Au₂Na₄O (I4/mmm); r²SCAN; unit cell volume: 241.6 Å³; number of atoms in the cell: 14
ZnHg₄Se₄Te (Imm2); MACE-MPA-0 (machine-learned potential); unit cell volume: 615.2 Å³; number of formula units Z: 2